DFT results

formula  space group  case  functional  result
szomolnokite (FeSO₄·H₂O)  C2/c  element: Fe  PET-OMat, harmonic (on a structure that the potential relaxed and DFT didn't)  MLIP ratio of the top to the bottom of the first phonon gap (1 if gapless) 1.22; zero-point energy from a machine-learned potential 134.5 meV atom⁻¹; vibrational contribution to the entropy at T = 298 K (ML potential) 141.3 J/(mol K); harmonic vibrational heat capacity at T = 298 K using a machine-learning force field (MLFF) 131.4 J/(mol K); Fe-projected average phonon frequency ⟨ω⟩ (ML potential) 188 cm⁻¹
SrNiN  P4₂/mmc  -  a learned potential, harmonic, on a structure that the potential relaxed and DFT didn't  MLIP ratio of the top to the bottom of the first phonon gap (1 if gapless) 1.61; zero-point energy from a machine-learned potential 52.6 meV atom⁻¹; vibrational contribution to the entropy at T = 298 K (ML potential) 76.5 J/(mol K)
CuScTi₂S₆  R-3  element: Cu  PET-MAD, harmonic (on a structure that the potential relaxed and DFT didn't)  MLIP ratio of the top to the bottom of the first phonon gap (1 if gapless) 1; zero-point energy from a machine-learned potential 38.5 meV atom⁻¹; vibrational contribution to the entropy at T = 298 K (ML potential) 300 J/(mol K); harmonic vibrational heat capacity at T = 298 K using a machine-learning force field (MLFF) 227 J/(mol K); Cu-projected average phonon frequency ⟨ω⟩ (ML potential) 55 cm⁻¹; rms displacement of Cu along one axis at 298 K from a machine-learned potential 0.241 Å
YNiIr₃Pt  P-6m2  element: Y  a learned potential, harmonic, on a structure that the potential relaxed and DFT didn't  MLIP ratio of the top to the bottom of the first phonon gap (1 if gapless) 1; zero-point energy from a machine-learned potential 25.8 meV atom⁻¹; vibrational contribution to the entropy at T = 298 K (ML potential) 232.2 J/(mol K); Y-projected average phonon frequency ⟨ω⟩ (ML potential) 118 cm⁻¹; rms displacement of Y along one axis at 298 K from a machine-learned potential 0.098 Å
Sc2NiIrH  P4/mmm  element: H  a learned potential, harmonic, on a structure that the potential relaxed and DFT didn't  MLIP ratio of the top to the bottom of the first phonon gap (1 if gapless) 2.15; zero-point energy from a machine-learned potential 65.8 meV atom⁻¹; vibrational contribution to the entropy at T = 298 K (ML potential) 137.5 J/(mol K); H-projected average phonon frequency ⟨ω⟩ (ML potential) 1111 cm⁻¹; rms displacement of H along one axis at 298 K from a machine-learned potential 0.141 Å
CuPSe3  P-31m  element: Cu  PET-OMAD, harmonic, on a structure that the potential relaxed and DFT didn't  MLIP ratio of the top to the bottom of the first phonon gap (1 if gapless) 1.22; zero-point energy from a machine-learned potential 30.6 meV atom⁻¹; vibrational contribution to the entropy at T = 298 K (ML potential) 190.5 J/(mol K); Cu-projected average phonon frequency ⟨ω⟩ (ML potential) 108 cm⁻¹; mean force constant of Cu from a machine-learned potential 50 N/m; rms displacement of Cu along one axis at 0 K from a machine-learned potential 0.0553 Å
Li8SrSi  R-3m  element: Sr  PET-MAD, harmonic, on a structure that the potential relaxed and DFT didn't  MLIP ratio of the top to the bottom of the first phonon gap (1 if gapless) 1; zero-point energy from a machine-learned potential 43.6 meV atom⁻¹; vibrational contribution to the entropy at T = 298 K (ML potential) 270 J/(mol K); Sr-projected average phonon frequency ⟨ω⟩ (ML potential) 75 cm⁻¹; mean force constant of Sr from a machine-learned potential 40 N/m; rms displacement of Sr along one axis at 0 K from a machine-learned potential 0.0564 Å
Co2NiBe3  Cmcm  element: Ni  a learned potential, harmonic, on a structure that the potential relaxed and DFT didn't  MLIP ratio of the top to the bottom of the first phonon gap (1 if gapless) 1.68; zero-point energy from a machine-learned potential 66.2 meV atom⁻¹; vibrational contribution to the entropy at T = 298 K (ML potential) 105.0 J/(mol K); Ni-projected average phonon frequency ⟨ω⟩ (ML potential) 226 cm⁻¹; rms displacement of Ni along one axis at 298 K from a machine-learned potential 0.060 Å
K2S  Fm-3m  element: K  a learned potential, harmonic, on a structure that the potential relaxed and DFT didn't  MLIP ratio of the top to the bottom of the first phonon gap (1 if gapless) 1.05; zero-point energy from a machine-learned potential 24.6 meV atom⁻¹; vibrational contribution to the entropy at T = 298 K (ML potential) 115.2 J/(mol K); K-projected average phonon frequency ⟨ω⟩ (ML potential) 117 cm⁻¹; rms displacement of K along one axis at 298 K from a machine-learned potential 0.149 Å
ZrCoH₃  Cmcm  element: H  a learned potential, harmonic, on a structure that the potential relaxed and DFT didn't  MLIP ratio of the top to the bottom of the first phonon gap (1 if gapless) 3.57; zero-point energy from a machine-learned potential 140.8 meV atom⁻¹; vibrational contribution to the entropy at T = 298 K (ML potential) 65.0 J/(mol K); H-projected average phonon frequency ⟨ω⟩ (ML potential) 1142 cm⁻¹; rms displacement of H along one axis at 298 K from a machine-learned potential 0.131 Å
ZrMo  Pm-3m  -  a learned potential, harmonic, on a structure that the potential relaxed and DFT didn't  MLIP ratio of the top to the bottom of the first phonon gap (1 if gapless) 1; zero-point energy from a machine-learned potential 25.3 meV atom⁻¹; vibrational contribution to the entropy at T = 298 K (ML potential) 75.6 J/(mol K)
NaBe₄P₃  Amm2  element: Na  a learned potential, harmonic, on a structure that the potential relaxed and DFT didn't  MLIP ratio of the top to the bottom of the first phonon gap (1 if gapless) 1; zero-point energy from a machine-learned potential 62.5 meV atom⁻¹; vibrational contribution to the entropy at T = 298 K (ML potential) 155.2 J/(mol K); Na-projected average phonon frequency ⟨ω⟩ (ML potential) 139 cm⁻¹
Hf₂In₅  P4/mbm  -  a learned potential, harmonic, on a structure that the potential relaxed and DFT didn't  MLIP ratio of the top to the bottom of the first phonon gap (1 if gapless) 1; zero-point energy from a machine-learned potential 20.7 meV atom⁻¹; vibrational contribution to the entropy at T = 298 K (ML potential) 296.1 J/(mol K)
CsAgO  Cmcm  element: Cs  PET-MAD, harmonic (on a structure that the potential relaxed and DFT didn't)  MLIP ratio of the top to the bottom of the first phonon gap (1 if gapless) 1.1; zero-point energy from a machine-learned potential 32.0 meV atom⁻¹; vibrational contribution to the entropy at T = 298 K (ML potential) 124.5 J/(mol K); harmonic vibrational heat capacity at T = 298 K using a machine-learning force field (MLFF) 68.1 J/(mol K); Cs-projected average phonon frequency ⟨ω⟩ (ML potential) 59 cm⁻¹
CaTa₃H₆  P-4m2  element: H  PET-MAD, harmonic (on a structure that the potential relaxed and DFT didn't)  MLIP ratio of the top to the bottom of the first phonon gap (1 if gapless) 3.61; zero-point energy from a machine-learned potential 151.5 meV atom⁻¹; vibrational contribution to the entropy at T = 298 K (ML potential) 152 J/(mol K); harmonic vibrational heat capacity at T = 298 K using a machine-learning force field (MLFF) 109 J/(mol K); H-projected average phonon frequency ⟨ω⟩ (ML potential) 1259 cm⁻¹
RbBaGdH6  P-6  -  PET-OMat, harmonic (on a structure that the potential relaxed and DFT didn't)  MLIP ratio of the top to the bottom of the first phonon gap (1 if gapless) 2.85; zero-point energy from a machine-learned potential 101.3 meV atom⁻¹; vibrational contribution to the entropy at T = 298 K (ML potential) 170.1 J/(mol K); harmonic vibrational heat capacity at T = 298 K using a machine-learning force field (MLFF) 129.6 J/(mol K)
AcOI  P4/nmm  -  PET-MAD, harmonic, on a structure that the potential relaxed and DFT didn't  MLIP ratio of the top to the bottom of the first phonon gap (1 if gapless) 1.7; zero-point energy from a machine-learned potential 31.3 meV atom⁻¹; vibrational contribution to the entropy at T = 298 K (ML potential) 114.6 J/(mol K)
LiLuO₂  I4₁/amd  element: Li  a learned potential, harmonic, on a structure that the potential relaxed and DFT didn't  MLIP ratio of the top to the bottom of the first phonon gap (1 if gapless) 1; zero-point energy from a machine-learned potential 56.9 meV atom⁻¹; vibrational contribution to the entropy at T = 298 K (ML potential) 89.2 J/(mol K); Li-projected average phonon frequency ⟨ω⟩ (ML potential) 284 cm⁻¹; rms displacement of Li along one axis at 298 K from a machine-learned potential 0.163 Å
PH4Cl  F-43m  -  a learned potential, harmonic, on a structure that the potential relaxed and DFT didn't  MLIP ratio of the top to the bottom of the first phonon gap (1 if gapless) 1.99; zero-point energy from a machine-learned potential 181.0 meV atom⁻¹; vibrational contribution to the entropy at T = 298 K (ML potential) 103.8 J/(mol K)
W₄SnB₂  I4/mcm  element: Sn  PET-MAD, harmonic, on a structure that the potential relaxed and DFT didn't  MLIP ratio of the top to the bottom of the first phonon gap (1 if gapless) 1.08; zero-point energy from a machine-learned potential 48.5 meV atom⁻¹; vibrational contribution to the entropy at T = 298 K (ML potential) 195.3 J/(mol K); Sn-projected average phonon frequency ⟨ω⟩ (ML potential) 204 cm⁻¹; mean force constant of Sn from a machine-learned potential 330 N/m; rms displacement of Sn along one axis at 0 K from a machine-learned potential 0.0302 Å
BaBe₂(PO₄)₂  C2/c  element: Ba  a learned potential, harmonic, on a structure that the potential relaxed and DFT didn't  MLIP ratio of the top to the bottom of the first phonon gap (1 if gapless) 1.02; zero-point energy from a machine-learned potential 102.2 meV atom⁻¹; vibrational contribution to the entropy at T = 298 K (ML potential) 192 J/(mol K); Ba-projected average phonon frequency ⟨ω⟩ (ML potential) 99 cm⁻¹; rms displacement of Ba along one axis at 298 K from a machine-learned potential 0.085 Å
Hf₄ZrTi  P-6m2  -  PET-OMat, harmonic (on a structure that the potential relaxed and DFT didn't)  MLIP ratio of the top to the bottom of the first phonon gap (1 if gapless) 1; zero-point energy from a machine-learned potential 21.0 meV atom⁻¹; vibrational contribution to the entropy at T = 298 K (ML potential) 254.4 J/(mol K); harmonic vibrational heat capacity at T = 298 K using a machine-learning force field (MLFF) 145.2 J/(mol K)
NH₄OF₅  C2  -  a learned potential, harmonic, on a structure that the potential relaxed and DFT didn't  MLIP ratio of the top to the bottom of the first phonon gap (1 if gapless) 1.13; zero-point energy from a machine-learned potential 147.3 meV atom⁻¹; vibrational contribution to the entropy at T = 298 K (ML potential) 257 J/(mol K)
RbLiSiO₃  Cc  -  a learned potential, harmonic, on a structure that the potential relaxed and DFT didn't  MLIP ratio of the top to the bottom of the first phonon gap (1 if gapless) 1.03; zero-point energy from a machine-learned potential 78.9 meV atom⁻¹; vibrational contribution to the entropy at T = 298 K (ML potential) 118.8 J/(mol K)